When RhNi6Cu (P4/mmm) is calculated with PBEsol+DMFT, the largest long-lived d-shell local moment in the paramagnetic state is 0.311 Bohr magnetons, the highest instantaneous on-site magnetic moment of the d electrons is 1.223 Bohr magnetons and the quasiparticle mass renormalisation is 1.950.
We ran r²SCAN on orthorhombic La<sub>2</sub>MnNi<sub>9</sub> (Cmmm) and found that its magnetic moment at the La site is -0.09 Bohr magnetons and its magnetic moment at the Mn site is 3.59 Bohr magnetons.
We ran HSE on hexagonal PrBr<sub>3</sub> (P6<sub>3</sub>/m) (remark: 4f levels left out) and found that its calculated E<sub>g</sub> is 4.50 eV.
When orthorhombic SrV<sub>3</sub>O<sub>7</sub> (Pmmn) is calculated with HSE, the calculated max. energy gap near E<sub>F</sub> is 3.643 eV, the calculated electronic gap between occupied and empty levels is 3.643 eV and the maximum local spin moment is 0.773 Bohr magnetons.
When monoclinic TlWBr<sub>3</sub>Cl<sub>3</sub> (Cm) is calculated with r²SCAN+U+rVV10, the cell volume per atom is 31.1 Å³ per atom.
When a film of hexagonal CdS(0001)B on InAs(111)A is calculated with r²SCAN+rVV10, the ideal work of separation (W<sub>sep</sub>) is 1.70 J m⁻², the smallest cross-interface atomic separation is 2.54 Å and the interface dipole potential step ΔV is 0.44 eV.
We ran r²SCAN + SOC on electrons in monoclinic Sn<sub>5</sub>TeS<sub>4</sub> (C2/m) (remark: The undoped crystal's own electrons and holes change the coefficient by 10 μV/K or more up to 10¹⁹ per cm³ at 300 K, up to 10²⁰ at 600 K and up to 10²⁰ at 900 K, and the second set's often at heavier doping and lower temperature too. Those values, of which some even have their sign reversed, hang on the gap, and on giving electrons and holes the same relaxation time. r2SCAN can close a real gap. HSE06 gives these bands no gap) and found that its Seebeck coefficient α for a doping density of 1e+18/cm³ at 300 K is -61 μV K⁻¹, its Seebeck coefficient α for a doping density of 1e+19/cm³ at 300 K is -164 μV K⁻¹ and its Seebeck coefficient α for a doping density of 1e+20/cm³ at 300 K is -81 μV K⁻¹.
We ran r²SCAN+rVV10 on rhombohedral BaCaPtAl (R3m) and found that its total spin mag. moment incl. SO coupling is 0.70 μB per formula unit.
When NbMo4 (R-3m) (on the lattice of VMo4) is calculated with r²SCAN, the electronic density of states near the Fermi level (within about 0.2 eV) is 0.464 states/eV per atom.
When Ga2Al2B2Sb3P3 (C2) is calculated with GGA-PBEsol, the Hill-averaged shear modulus G<sub>H</sub> is 46.70 GPa, the VRH-averaged elastic modulus E is 117.6 GPa, the maximum zone-centre vibrational frequency of the computational cell is 585.5 cm⁻¹, the excess enthalpy over a mechanical mixture of Imm2 GaAlBP<sub>3</sub> and Imm2 GaAlBSb<sub>3</sub> is 42.05 meV atom⁻¹, the Hill-averaged Poisson ratio is 0.259 and the estimated Vickers hardness (empirical correlation) is 7.052 GPa.
When rhombohedral Ba<sub>4</sub>Nb<sub>2</sub>WO<sub>12</sub> (R3m) is calculated with r²SCAN, the elastic stiffness constant C<sub>11</sub> is 232 GPa, the elastic stiffness constant C<sub>12</sub> is 77.8 GPa, the elastic stiffness constant C<sub>13</sub> is 66.3 GPa, the elastic stiffness constant C<sub>33</sub> is 182 GPa, the elastic stiffness constant C<sub>44</sub> is 50.3 GPa and the elastic stiffness constant C<sub>14</sub> is 15.1 GPa.
When orthorhombic IrSI (Pmmn) is calculated with r²SCAN+rVV10, the effective electron mass in the b direction is 0.14 m_0, the effective electron mass in the a direction is 3.4 m_0 and the m<sub>e</sub>* along c is 13 m_0.